Calculated properties

Boltzmann equation in r2SCAN gives Be6Al6C3Se5S4 (space group P1) a fractional contribution of intermode tunnelling to κph at room temperature from the phonon Boltzmann equation in r2SCAN of 0.87 %, a ratio of κL in the most conductive direction to that in the least conductive at room temperature (Boltzmann transport, r²SCAN) of 1.51, a lattice thermal conductivity along the least conductive direction at room temperature (BTE, r2SCAN) of 15.33 W/m·K, an average phonon linewidth-to-frequency ratio at room temperature from the Boltzmann transport equation with r2SCAN of 0.49 % and an orientationally averaged κ_lat at room temperature from r2SCAN of 20.3 W/m·K.
Boltzmann equation in r2SCAN gives beta-mercuric chromate a fractional contribution of intermode tunnelling to κph at room temperature from the phonon Boltzmann equation in r2SCAN of 26.11 %, a ratio of κL in the most conductive direction to that in the least conductive at room temperature (Boltzmann transport, r²SCAN) of 1.83, a minimum over directions of the r2SCAN lattice thermal conductivity (LTC) at room temperature of 1.12 W/m·K, an average phonon linewidth-to-frequency ratio at room temperature from the Boltzmann transport equation with r2SCAN of 7.65 % and an isotropic average of the lattice thermal conductivity tensor at room temperature (Boltzmann transport, r2SCAN meta-GGA) of 1.48 W/m·K.
Boltzmann equation in r2SCAN predicts that Nb3N2 (space group R-3c) has a fractional contribution of intermode tunnelling to κph at room temperature from the phonon Boltzmann equation in r2SCAN of 0.18 % and an average phonon linewidth-to-frequency ratio at room temperature from the Boltzmann transport equation with r2SCAN of 0.15 %.
Boltzmann equation in r2SCAN+rVV10 predicts that K2PtSe2 (space group Immm) has a fractional contribution of intermode tunnelling to κph at room temperature from the phonon Boltzmann equation in r2SCAN of 2.76 %, a ratio of κL in the most conductive direction to that in the least conductive at room temperature (Boltzmann transport, r²SCAN) of 3.67, a lattice thermal conductivity along the least conductive direction at room temperature (BTE, r2SCAN) of 1.68 W/m·K, an average phonon linewidth-to-frequency ratio at room temperature from the Boltzmann transport equation with r2SCAN of 2.21 % and an isotropic average of the lattice thermal conductivity tensor at room temperature (Boltzmann transport, r2SCAN meta-GGA) of 3.20 W/m·K.
Boltzmann equation in r2SCAN+rVV10 predicts that CuAlTe2 (space group I-42d) has a fractional contribution of intermode tunnelling to κph at room temperature from the phonon Boltzmann equation in r2SCAN of 1.00 %, a ratio of κL in the most conductive direction to that in the least conductive at room temperature (Boltzmann transport, r²SCAN) of 1.03, a lattice thermal conductivity along the least conductive direction at room temperature (BTE, r2SCAN) of 10.71 W/m·K, an average phonon linewidth-to-frequency ratio at room temperature from the Boltzmann transport equation with r2SCAN of 0.95 % and a direction-averaged lattice thermal conductivity κL at room temperature from dispersion-corrected r2SCAN of 10.94 W/m·K. When it is measured, the thermal conductivity is 0.032 W/(cm K), or 3.2 W/(m K) (chalcopyrite).